Simulation summary

At the PBEsol level, Fe2CTe (No. 26) shows a cell volume (8 atoms) of 97.84 Å³.
According to r2SCAN, Ti3Ir2PtAl3 (No. 189) has a unit-cell volume (Z = 1) of 138.1 Å³ and a volume per atom of 15.34 Å³.